Computed values

formula	symmetry	case	method	number of unpaired spins in charge state +1	number of unpaired spins in charge state 0	number of unpaired spins in charge state -1
ZnCs2At4	P21/m	point defect V_At, Wyckoff position 4f (0.45, 0.51, 0.71)	r²SCAN+rVV10 with HSE06 band edges	0.00	1	0.00
CaO2	C2/c	point defect N_O	r²SCAN with HSE06 band edges	2	1	0.00